Calculated properties

Cu2Pb6SrSe2S6 (P1) / DFT-r2SCAN / ρ: 6.92 g cm⁻³ / decomposition energy (negative if stable): 47 meV/atom / cohesion energy: 3.65 eV atom⁻¹
AgTbBaS3 (C2/m) / DFT-r2SCAN / ρ: 5.56 g cm⁻³ / decomposition energy (negative if stable): 16 meV/atom
NbYB4 (P6/mmm) / DFT-r2SCAN / ρ: 5.98 g cm⁻³ / decomposition energy (negative if stable): -57 meV/atom / cohesion energy: 6.68 eV atom⁻¹ / total DOS at the Fermi energy: 0.16 per eV per atom
CuZn3Se4 (P-43m) / DFT-PBEsol / ρ: 5.497 g cm⁻³ / average distance from each atom to its closest neighbor: 2.394 angstrom / a: 5.581 angstrom / ⟨d⟩ from the Se site to its 4 NNs: 2.417 angstrom
YNbCo (I4/mmm) / DFT-r2SCAN / ρ: 6.67 g cm⁻³ / decomposition energy (negative if stable): 160 meV/atom / cohesion energy: 5.02 eV atom⁻¹ / total DOS at the Fermi energy: 0.81 per eV per atom
PbCuLiK2O4 (Cm) / DFT-r2SCAN / ρ: 5.337 g cm⁻³ / average distance from each atom to its closest neighbor: 2.208 angstrom / a: 12.75 angstrom / lattice constant b: 3.424 angstrom / unit cell dimension c: 6.404 angstrom / conventional unit cell angle β: 110.9 deg
Mg4NiPd2Ag (R-3m) / DFT-r2SCAN / ρ: 6.281 g cm⁻³ / average distance from each atom to its closest neighbor: 2.667 angstrom / a: 4.464 angstrom / unit cell dimension c: 21.91 angstrom / ⟨d⟩ from the Ni site to its 8 NNs: 2.690 angstrom
Hf3LiN4 (I4/mmm) / DFT-r2SCAN / ρ: 11.18 g cm⁻³ / decomposition energy (negative if stable): 13 meV/atom / cohesion energy: 6.83 eV atom⁻¹ / total DOS at the Fermi energy: 0.13 per eV per atom